First-principles data

Task: estimate the GAM result for HfTiSi (I4/mmm, tetragonal).
Answer: average volume per atom 16.2 Å³ per atom